monoclinic CoWP2O8 in P21/m by r²SCAN+U and HSE06 → ε∞ 3.31, phonon contribution to the static permittivity 3.90, refractive index (RI) 1.82, Δn 0.074, sub-gap reflectivity R 0.085, clamped-ion polarisability 14.8 Å³ per formula unit